When TiTaSi2Sb2 in P4mm is calculated with DFT (r2SCAN), the density of states at the Fermi energy is 0.29 per eV per atom. We ran DFT (r2SCAN) on Pt2GaSn in No. 187 and found that its density of states at the Fermi energy is 0.33 per eV per atom.